Computed values

At the r²SCAN + spin-orbit coupling level, hole-type charge carriers in LaPdSbO6 (No. 149) shows a peak relaxation-time-normalized power factor at 300 K of 18 ×10¹⁰ W/(m K² s), a peak relaxation-time-normalized power factor at 600 K of 23 ×10¹⁰ W/(m K² s) and a peak relaxation-time-normalized power factor at 900 K of 23 ×10¹⁰ W/(m K² s).